First-principles data

According to DFT (LDA), ZnAg2SiSSe3 (Cm) has a unit-cell volume (16 atoms) of 353.0 Å³. According to DFT-r2SCAN, carbon dioxide (Fm-3m) has a unit-cell volume (12 atoms) of 88.71 Å³ and a volume per atom of 7.393 Å³. At the DFT-r2SCAN level, Al4B6O15 (R3) shows a unit-cell volume (hexagonal axes) of 734.2 Å³, a number of atoms in the cell of 75 and a volume per atom of 9.790 Å³. According to DFT (LDA), potassium hydride (Fm-3m) has a unit-cell volume (8 atoms) of 161.1 Å³. According to r2SCAN+U, vanadium(IV) carbonate (P21/c) has a unit-cell volume (18 atoms) of 196.7 Å³. According to r2SCAN+rVV10, AuRbBr2Cl (C2/m) has a unit-cell volume of 618.8 Å³ and a number of formula units Z of 4. According to DFT-PBE, GaTa2Sc2As (F222) has a unit-cell volume of 438.5 Å³ and a number of atoms in the cell of 24. According to PET-MAD-S 1.6 (machine-learned potential), B2NP (P3m1) has a unit-cell volume (Z = 1) of 35.27 Å³. According to CHGNet 0.3.0 (machine-learned potential), Zr2Ti2CN3 (R3m) has a unit-cell volume (hexagonal axes, Z = 3) of 267.1 Å³. According to DFT-PBE, Ba2B10O17 (P-1) (remark: it relaxed far from the starting structure) has a unit-cell volume (58 atoms) of 653.7 Å³ and a volume per atom of 11.27 Å³. According to rigid-ion Morse (force field), SnGeO4 (P21/c) has a unit-cell volume of 119.9 Å³, a number of formula units Z of 2 and a volume per atom of 9.992 Å³. At the PET-OMat-S (machine-learned potential) level, TiNbVN3 (Imm2) shows a unit-cell volume (12 atoms) of 118.6 Å³.